Calculated properties

r²SCAN predicts that TaNb4W4 (space group I4/mmm) has a states at the Fermi level per eV per atom of its element (Ta 5d) of 0.52, a states at the Fermi level per eV per atom of its element (Nb 4d) of 0.67 and a states at the Fermi level per eV per atom of its element (W 5d) of 0.53.
r²SCAN gives VFe2Pt8 (space group C2/m) a states at the Fermi level per eV per atom of its element (V 3d) of 1.35, a states at the Fermi level per eV per atom of its element (Fe 3d) of 0.66 and a states at the Fermi level per eV per atom of its element (Pt 5d) of 0.57.
r2SCAN+rVV10 predicts that InLa4Sb2 (space group I-42d, tetragonal) has a states at the Fermi level per eV per atom of its element (La 5d) of 1.21, a states at the Fermi level per eV per atom of its element (La 4f) of 0.088, a states at the Fermi level per eV per atom of its element (In 5s) of 0.010, a states at the Fermi level per eV per atom of its element (In 5p) of 0.26, a states at the Fermi level per eV per atom of its element (Sb 5s) of 0.011 and a states at the Fermi level per eV per atom of its element (Sb 5p) of 0.090.
r²SCAN gives TiLaN2 (space group Pmmn, orthorhombic) a states at the Fermi level per eV per atom of its element (La 5d) of 0.56, a states at the Fermi level per eV per atom of its element (La 4f) of 0.11, a states at the Fermi level per eV per atom of its element (Ti 3d) of 0.67 and a states at the Fermi level per eV per atom of its element (N 2p) of 0.083.
r²SCAN gives Sr2Mg3Zn (space group R-3m) a states at the Fermi level per eV per atom of its element (Sr 4d) of 1.22 and a states at the Fermi level per eV per atom of its element (Zn 3d) of 0.005.
r²SCAN gives V3AlC (space group Cmcm) a states at the Fermi level per eV per atom of its element (V 3d) of 0.66, a states at the Fermi level per eV per atom of its element (Al 3p) of 0.072 and a states at the Fermi level per eV per atom of its element (C 2p) of 0.032.
r²SCAN gives PdPt14Sn (space group Amm2) a states at the Fermi level per eV per atom of its element (Pd 4d) of 1.21, a states at the Fermi level per eV per atom of its element (Pt 5d) of 1.55, a states at the Fermi level per eV per atom of its element (Sn 5s) of 0.099 and a states at the Fermi level per eV per atom of its element (Sn 5p) of 0.15.
r²SCAN gives SnCu5Pt6 (space group Cmmm, orthorhombic) a states at the Fermi level per eV per atom of its element (Pt 5d) of 0.40, a states at the Fermi level per eV per atom of its element (Cu 3d) of 0.23, a states at the Fermi level per eV per atom of its element (Sn 5s) of 0.094 and a states at the Fermi level per eV per atom of its element (Sn 5p) of 0.26.